According to PET-MAD-S 1.6+D3(BJ) (machine-learned potential), monoclinic Rb$_{2}$TiCl$_{2}$Br$_{4}$ in C2/m, No. 12 has a lowest optical phonon at the zone centre (negative if imaginary) of 24.51 cm⁻¹.
At the PBEsol level, orthorhombic BaLa$_{2}$Zn$_{2}$ in Cmmm, No. 65 shows a lowest optical phonon at the zone centre (negative if imaginary) of 40.24 cm⁻¹.